DFT results

Crystal	Symmetry	Method	Remark	Result
antifluorite Mg2Ge	Fm-3m	DFT (PBEsol)	-	unit cell volume (12 atoms) 257.6 Å³
BaZnSbTe4	#140	r2SCAN meta-GGA	-	volume of the conventional unit cell (28 atoms) 1074 Å³
C20H16Br2	#2	r2SCAN+rVV10	doubtful: the cell isn't fully relaxed	cell volume (38 atoms) 386.5 Å³
Sn2PoSe6	#12	r2SCAN+rVV10	-	unit cell volume (Z = 2) 497.2 Å³
BaAuSi	#194	PET-OMat-S (machine-learned potential)	-	unit cell volume 165.9 Å³; number of formula units Z 2
Ag3In4Bi	Pm	DFT (PBEsol)	-	conventional cell volume 182.0 Å³; number of atoms in the cell 8; volume per atom 22.75 Å³
HgTiTeO6	#33	r2SCAN meta-GGA	-	unit cell volume (Z = 4) 438.1 Å³
LiAg2SbS4	#82	DFT (PBEsol)	-	unit cell volume 360.4 Å³; number of formula units Z 2; volume per atom 22.52 Å³
Na4BaO3	#9	r2SCAN meta-GGA	-	unit cell volume 568.0 Å³; number of atoms in the cell 32
Sr3Ir2As4	#12	r2SCAN meta-GGA	-	unit-cell volume 427.3 Å³; number of formula units Z 2
Li2HgSiSe3Te	Cc	DFT (PBEsol)	-	conventional cell volume 812.0 Å³; number of formula units Z 4; volume per atom 25.37 Å³
A15 niobium-germanium	-	DFT (PBEsol)	-	volume of the unit cell 133.0 Å³; number of atoms in the cell 8; volume per atom 16.63 Å³
Rb2NaInI2Cl2	#10	PET-MAD-S 1.6 (machine-learned potential)	-	volume of the unit cell (Z = 1) 305.5 Å³
SiGe3S4	#5	rev-vdW-DF2	-	unit cell volume 412.8 Å³; number of formula units Z 2
KInTe2	#140	r2SCAN meta-GGA	-	unit cell volume 563.9 Å³; number of atoms in the cell 16
Ga3Al2As2Sb3	#8	DFT (PBEsol)	-	unit cell volume 525.5 Å³; number of formula units Z 2
InY2Ag	#123	DFT-LDA	-	volume of the conventional unit cell 93.29 Å³; number of atoms in the cell 4
AuPd2In3	P4/mmm	r2SCAN+SOC	-	cell volume V (Z = 1) 109.4 Å³
YBiO2Br2	#129	r2SCAN+rVV10	-	unit-cell volume (Z = 2) 246.2 Å³; volume per atom 20.52 Å³
RbGd(NH2)4	C2/c	r2SCAN meta-GGA	-	volume of the conventional unit cell 666.4 Å³; number of formula units Z 4
Nb2BAs	P63/mmc	r2SCAN meta-GGA	-	cell volume (8 atoms) 119.1 Å³
VTi2Se6	#148	r2SCAN+D3(BJ)	-	unit cell volume (hexagonal axes) 571.7 Å³; number of atoms in the cell 27
ordered In0.75Ga0.25P0.5As0.5	#8	SevenNet-l3i5 (machine-learned potential)	-	cell volume 424.8 Å³; number of atoms in the cell 16
Pd8Au3	C2/m	EAM (force field)	-	conventional cell volume (22 atoms) 337.1 Å³; volume per atom 15.32 Å³